| Compound | Space group | Method | Result |
|---|---|---|---|
| CsF5 | P63/mmc | r2SCAN shifted to the HSE06 gap | static index of refraction (electronic only) 1.60; ε_inf 2.56; optical constant n at 589 nm 1.65; Δn(λ → ∞) 0.712; refractive-index anisotropy at 589 nm 0.811; photon energy at which the direct absorption coefficient reaches 1 μm⁻¹ 4.28 eV |
| Rb3TiCl6 | P-1 | r2SCAN+U+rVV10 shifted to the HSE06 gap | static index of refraction (electronic only) 1.66; ε_inf 2.75; optical constant n at 589 nm 1.69; Δn(λ → ∞) 0.026; refractive-index anisotropy at 589 nm 0.032; Abbe number V_d 32 |
| Rb4K3AgF8 (rubidium potassium silver fluoride) | R-3m | r2SCAN shifted to the HSE06 gap | static index of refraction (electronic only) 1.46; ε_inf 2.12; optical constant n at 589 nm 1.46; Δn(λ → ∞) 0.000; refractive-index anisotropy at 589 nm 0.000; Abbe number V_d 81 |
| AcGaRuO6 | P-31c | r2SCAN shifted to the HSE06 gap | static index of refraction (electronic only) 2.50; ε_inf 6.24; optical constant n at 589 nm 2.53; Δn(λ → ∞) 0.214; refractive-index anisotropy at 589 nm 0.345; photon energy at which the direct absorption coefficient reaches 1 μm⁻¹ 1.58 eV |
| ordered LiIn0.5Al0.5F3 | Imm2 | r2SCAN shifted to the HSE06 gap | static index of refraction (electronic only) 1.58; ε_inf 2.51; optical constant n at 589 nm 1.62; Δn(λ → ∞) 0.008; refractive-index anisotropy at 589 nm 0.015; Abbe number V_d 27 |
| Cr2F7 (chromium fluoride) | Imma | r2SCAN+U shifted to the HSE06 gap | static index of refraction (electronic only) 1.60; ε_inf 2.58; optical constant n at 589 nm 1.63; Δn(λ → ∞) 0.163; refractive-index anisotropy at 589 nm 0.184; Abbe number V_d 27 |
| CaMg14NiO16 (calcium magnesium nickel oxide) | P4/mmm | r2SCAN+U shifted to the HSE06 gap | static index of refraction (electronic only) 1.72; ε_inf 2.95; optical constant n at 589 nm 1.73; Δn(λ → ∞) 0.014; refractive-index anisotropy at 589 nm 0.016; Abbe number V_d 60 |
| Sr2NpO5 | C2/c | r2SCAN shifted to the HSE06 gap | static index of refraction (electronic only) 1.92; ε_inf 3.67; optical constant n at 589 nm 1.95; Δn(λ → ∞) 0.107; refractive-index anisotropy at 589 nm 0.108; Abbe number V_d 35 |